| Formula | Space group | Theory | Result |
|---|---|---|---|
| Mn5Ru3 | Cmmm, #65 | r2SCAN | orbital-resolved DOS at E_F for Mn 3d (eV⁻¹ per Mn atom) 0.36; orbital-resolved DOS at E_F for Ru 4d (eV⁻¹ per Ru atom) 0.71 |
| V12NiGe3 | Pmmm, #47 | r2SCAN | orbital-resolved DOS at E_F for V 3d (eV⁻¹ per V atom) 1.28; orbital-resolved DOS at E_F for Ni 3d (eV⁻¹ per Ni atom) 0.65; orbital-resolved DOS at E_F for Ge 4s (eV⁻¹ per Ge atom) 0.016; orbital-resolved DOS at E_F for Ge 4p (eV⁻¹ per Ge atom) 0.18 |
| Ta2VCo9 | P4/mmm, #123 | r2SCAN | orbital-resolved DOS at E_F for Ta 5d (eV⁻¹ per Ta atom) 0.091; orbital-resolved DOS at E_F for V 3d (eV⁻¹ per V atom) 0.22; orbital-resolved DOS at E_F for Co 3d (eV⁻¹ per Co atom) 0.65 |
| V6AlSb | Pm-3, #200 | r2SCAN | orbital-resolved DOS at E_F for V 3d (eV⁻¹ per V atom) 1.23; orbital-resolved DOS at E_F for Al 3p (eV⁻¹ per Al atom) 0.24; orbital-resolved DOS at E_F for Sb 5s (eV⁻¹ per Sb atom) 0.015; orbital-resolved DOS at E_F for Sb 5p (eV⁻¹ per Sb atom) 0.12 |
| Ca2In3Ga | Pmm2, #25 | r2SCAN | orbital-resolved DOS at E_F for Ca 3d (eV⁻¹ per Ca atom) 0.44; orbital-resolved DOS at E_F for In 5s (eV⁻¹ per In atom) 0.044; orbital-resolved DOS at E_F for In 5p (eV⁻¹ per In atom) 0.31; orbital-resolved DOS at E_F for Ga 4s (eV⁻¹ per Ga atom) 0.058; orbital-resolved DOS at E_F for Ga 4p (eV⁻¹ per Ga atom) 0.37 |
| La2MgPd3Sn4 | P-4m2 | r2SCAN | orbital-resolved DOS at E_F for La 5d (eV⁻¹ per La atom) 0.55; orbital-resolved DOS at E_F for La 4f (eV⁻¹ per La atom) 0.098; orbital-resolved DOS at E_F for Pd 4d (eV⁻¹ per Pd atom) 0.21; orbital-resolved DOS at E_F for Sn 5s (eV⁻¹ per Sn atom) 0.050; orbital-resolved DOS at E_F for Sn 5p (eV⁻¹ per Sn atom) 0.38 |
| Fe2RhAu | I4/mmm, #139 | r2SCAN | orbital-resolved DOS at E_F for Fe 3d (eV⁻¹ per Fe atom) 0.75; orbital-resolved DOS at E_F for Rh 4d (eV⁻¹ per Rh atom) 0.32; orbital-resolved DOS at E_F for Au 5d (eV⁻¹ per Au atom) 0.067 |
| Rh4Sn3Bi | Pm, #6 | r2SCAN | orbital-resolved DOS at E_F for Rh 4d (eV⁻¹ per Rh atom) 0.42; orbital-resolved DOS at E_F for Sn 5s (eV⁻¹ per Sn atom) 0.048; orbital-resolved DOS at E_F for Sn 5p (eV⁻¹ per Sn atom) 0.34; orbital-resolved DOS at E_F for Bi 6s (eV⁻¹ per Bi atom) 0.047; orbital-resolved DOS at E_F for Bi 6p (eV⁻¹ per Bi atom) 0.39 |